DFT results

RuCrSr2O6 (space group R-3), transition: Curie / r2SCAN linear response / Weiss constant θ from linear-response J_ij: -850 K / linear-response magnon bandwidth W: 164 meV